DFT results

| Compound | Space group | Theory | Unit cell volume [Å³] | Number of atoms in the cell | Volume per atom [Å³] |
|---|---|---|---|---|---|
| B2 IrAl | Pm-3m | AM05 | 26.63 | 2 | 13.32 |